Computed values

Calculations on L12 Mn3Ir in Pm-3m with LDA yield a net magnetic moment of 0.63 μB per formula unit.